Computed values

When FeCo₃ (Immm) is calculated with r2SCAN, the volume per atom is 11.2 A^3/atom.
When ErGaO3 (Pnma) is calculated with r2SCAN, the electronic dielectric constant used for the polaron calculation is 4.15 and the static dielectric constant ε0 in the Fröhlich polaron model is 18.4.
When CsNiSbCl₆ (P312) is calculated with r²SCAN+U+rVV10 shifted to the HSE06 gap, the refractive index in the long-wavelength limit is 1.84, the optical permittivity ε_opt is 3.38, the real part of the complex refractive index at 589 nm is 1.89, the long-wavelength refractive-index anisotropy is 0.043, the birefringence Δn at 589 nm is 0.048 and the constringence is 20.
We ran PBE0 on the Sr_Hf-Lu_Hf associate in monoclinic hafnium(IV) oxide (P2₁/c) (remark: the host may rearrange around Lu_Hf–Sr_Hf(0); the host may rearrange around Lu_Hf–Sr_Hf(-1)) and found that its (0/-) thermodynamic transition level above the valence band edge is 1.19 eV.
When a V_O center in hexagonal yttrium trihydroxide is calculated with r²SCAN with HSE06 band edges (remark: further charges may be stable), the (2+/0) thermodynamic transition level above the valence band edge is 2.87 eV and the (2+/0) thermodynamic transition level below the conduction band edge is 2.68 eV.
When holes in ordered In₂Se₀.₅S₂.₅ (Pmmn) is calculated with r²SCAN + SOC (remark: The undoped crystal's own electrons and holes change the coefficient by 10 μV/K or more up to 10¹⁹ per cm³ at 900 K, and the second set's often at heavier doping and lower temperature too. Those values hang on the gap, and on giving electrons and holes the same relaxation time. r2SCAN usually makes a gap too narrow. HSE06 gives these bands a gap of 1.27 eV), the thermopower at 300 K for a doping level of 1e+18 cm⁻³ is 566 μV K⁻¹, the thermopower at 300 K for a doping level of 1e+19 cm⁻³ is 369 μV K⁻¹, the thermopower at 300 K for a doping level of 1e+20 cm⁻³ is 187 μV K⁻¹ and the thermopower at 300 K for a doping level of 1e+21 cm⁻³ is 74 μV K⁻¹.
When Mn₃Ga₂O₈ (C2/m) is calculated with HSE06, the calculated minimum direct band gap is 3.07 eV and the calculated Eg^SOC is 2.99 eV.
We ran HSE06 on Cs2KEuCl6 (Fm-3m) and found that its calculated minimum direct band gap is 2.80 eV.
We ran r2SCAN on Mg₃In₄Sn (C2/m) and found that its volume per atom is 23.8 A^3/atom.
We ran r²SCAN+rVV10 on Ba₃LaBiS₆ (R-3c) and found that its ratio of bulk to shear moduli (K/G) is 1.81, its compressional wave velocity is 4.11 km s⁻¹, its transverse acoustic velocity is 2.32 km s⁻¹, its Debye velocity is 2.58 km s⁻¹, its Debye temperature θD is 251 K and its κL,min is 0.52 W/(m·K).
We ran rev-vdW-DF2 on HfPt2Se6 (C2/m) and found that its strong optical absorption onset E_onset at 10 μm⁻¹ is 1.020 eV, its R at 589 nm is 45.27 %, its real part of the complex refractive index at 589 nm is 4.042, its real part of the complex refractive index at 193 nm is 1.957 and its Im(ñ) at 193 nm is 1.871.
When Fe₃Al₂B₂ (Cmmm) is calculated with r2SCAN, the rigidity modulus is 123 GPa, the E is 298 GPa, the Poisson's ratio σ is 0.21, the crystal density is 5.77 g/cm³, the inverse volume compressibility is 170 GPa and the universal anisotropic index is 0.39.
We ran r²SCAN+U on CrVO4 (C2/m) and found that its ⟨μ_spin(Cr)⟩ including induced moments is 3 μ_B.
We ran optB88-vdW on Li substituting for Ag in Mg2Sc3Ag (P4/mmm) (11.1% Li) and found that its near-Fermi-level density of states (DOS, window half-width ≈ 0.4 eV) is 1.111 states/eV per atom.
When beta-lithium iodate is calculated with r2SCAN, the me* (DOS) is 2.7 m_0, the effective density of states at the conduction band edge at 300 K is 1.1e+20 cm⁻³, the E_CB2 − E_CB1 is 0.00 eV, the hole effective mass mh* is 4.3 m_0, the density-of-states mass md* for holes is 4.0 m_0 and the 300 K effective density of valence-band states NV is 2e+20 cm⁻³.
We ran r2SCAN on YAgGa₂Al₂ (P-3m1) and found that its volume per atom is 18.5 A^3/atom.